First-principles data

r²SCAN gives TiNiGe half-Heusler a density ρ of 6.71 g cm⁻³, an energy relative to the most stable decomposition products of -140 meV atom⁻¹ and a cohesive energy (E_coh) of 5.15 eV per atom. As measured, TiNiGe (NiTiSi type, Pnma) has a density of 7.11 g/cm³ (293 K, X-ray density, X-ray diffraction).
r²SCAN predicts that Gd2CBr [R-3m] has a density ρ of 7.79 g cm⁻³, an energy relative to the most stable decomposition products of 9 meV atom⁻¹, a cohesive energy (E_coh) of 5.36 eV per atom and a total DOS at the Fermi energy of 0.23 per eV per atom.
r²SCAN predicts that Mn2Fe2CoAl2 [I4/mmm, #139] has a density ρ of 6.18 g cm⁻³, a cohesive energy (E_coh) of 4.13 eV per atom and a total DOS at the Fermi energy of 0.54 per eV per atom.
r²SCAN gives Ba3In2Pb2 [Immm] a density ρ of 6.34 g cm⁻³, a cohesive energy (E_coh) of 3.07 eV per atom and a total DOS at the Fermi energy of 0.355 per eV per atom.
r2SCAN+U gives CsCaMoF5 [Pmmm, #47] a density ρ of 3.51 g cm⁻³ and an energy relative to the most stable decomposition products of 192 meV atom⁻¹.
r2SCAN+rVV10 gives Li2CN2 [I4/mmm, #139] a density ρ of 1.56 g cm⁻³, an energy relative to the most stable decomposition products of -354 meV atom⁻¹ and a cohesive energy (E_coh) of 4.89 eV per atom. When it is measured, the density is 1.51 g/cm³ (tetragonal).
r2SCAN+D4 gives Hf2N2ICl [P2_1/m, #11] a density ρ of 6.74 g cm⁻³ and an energy relative to the most stable decomposition products of 25 meV atom⁻¹.
r2SCAN+rVV10 predicts that ScICl4 [C2/m] has a density ρ of 3.11 g cm⁻³, an energy relative to the most stable decomposition products of 60 meV atom⁻¹ and a cohesive energy (E_coh) of 3.52 eV per atom.
r²SCAN predicts that UTc2 [R-3m, #166] has a density ρ of 13.48 g cm⁻³, a cohesive energy (E_coh) of 6.04 eV per atom and a total DOS at the Fermi energy of 1.54 per eV per atom.
r²SCAN gives Y5Mg7Ga4Si2 [Pmm2, #25] a density ρ of 4.04 g cm⁻³, an energy relative to the most stable decomposition products of 15 meV atom⁻¹, a cohesive energy (E_coh) of 3.49 eV per atom and a total DOS at the Fermi energy of 0.47 per eV per atom.
optB86b-vdW gives PdSi2Se5 [Cm] a density ρ of 4.58 g cm⁻³ and an energy relative to the most stable decomposition products of 30 meV atom⁻¹.
r²SCAN predicts that Ba2PbSnO6 [Fm-3m, #225] has a density ρ of 7.75 g cm⁻³, a cohesive energy (E_coh) of 4.90 eV per atom and a total DOS at the Fermi energy of 0.007 per eV per atom.
PBEsol gives Cd(IO3)2 [P2_1, #4] a density ρ of 5.44 g cm⁻³. In the lab, Cd(IO3)2 (phase not stated) shows a density of 6.48 g/cm³ (298 K).
r2SCAN+rVV10 gives Cs2HgTe2 [Ibam] a density ρ of 5.31 g cm⁻³ and a cohesive energy (E_coh) of 2.42 eV per atom.
r²SCAN gives Tl2Ni3S4 [Fmmm] a density ρ of 6.33 g cm⁻³, an energy relative to the most stable decomposition products of -15 meV atom⁻¹ and a cohesive energy (E_coh) of 3.81 eV per atom.
r²SCAN predicts that SrPd3Zn2 [P-3m1, #164] has a density ρ of 7.89 g cm⁻³, an energy relative to the most stable decomposition products of 109 meV atom⁻¹, a cohesive energy (E_coh) of 3.41 eV per atom and a total DOS at the Fermi energy of 0.36 per eV per atom.
r²SCAN predicts that CaYAlO4 [C2/m, #12] has a density ρ of 4.65 g cm⁻³, an energy relative to the most stable decomposition products of 7 meV atom⁻¹ and a cohesive energy (E_coh) of 6.53 eV per atom.
r2SCAN+D4 predicts that Si2H6BrCl [P-1, #2] has a density ρ of 1.74 g cm⁻³.
r2SCAN+rVV10 predicts that CsHfIO6 [P2/c, #13] has a density ρ of 6.24 g cm⁻³, an energy relative to the most stable decomposition products of 39 meV atom⁻¹ and a cohesive energy (E_coh) of 4.75 eV per atom.
r²SCAN gives OsSn2 [I4/mcm, #140] a density ρ of 11.94 g cm⁻³, a cohesive energy (E_coh) of 4.70 eV per atom and a total DOS at the Fermi energy of 0.385 per eV per atom.
r²SCAN predicts that Na3BH4 [I-4m2] has a density ρ of 1.00 g cm⁻³, an energy relative to the most stable decomposition products of 92 meV atom⁻¹, a cohesive energy (E_coh) of 2.57 eV per atom and a total DOS at the Fermi energy of 0.15 per eV per atom.
PBE predicts that VFe [Pm-3m] (no spin) has a density ρ of 7.55 g cm⁻³, a cohesive energy (E_coh) of 5.23 eV per atom and a total DOS at the Fermi energy of 2.80 per eV per atom.
r2SCAN+rVV10 gives Cs2PdI2Br4 [I4/mmm, #139] a density ρ of 4.99 g cm⁻³, an energy relative to the most stable decomposition products of -9 meV atom⁻¹ and a cohesive energy (E_coh) of 2.77 eV per atom.
r²SCAN predicts that CoGa3 [P4_2/mnm, #136] has a density ρ of 7.28 g cm⁻³, a cohesive energy (E_coh) of 3.50 eV per atom and a total DOS at the Fermi energy of 0.20 per eV per atom.